First-principles data

DFT-r2SCAN run on Zn3B7O13F boracite, 300 K finished: κL,a = 5.0 W m-1 K-1, κph ∥ b = 5.0 W m-1 K-1, κL along c = 6.1 W m-1 K-1
PET-OMAD-S+D3(BJ) (machine-learned potential) run on KSrSb in P4/nmm finished: bulk modulus B = 18 GPa
DFT-HSE06 run on UGaCl6 in C2/m, #12 finished: calculated smallest direct gap = 2.26 eV
DFT-r2SCAN run on InPtNi2 in I-4m2, #119 finished: magnetization M = 0.25 μ_B/atom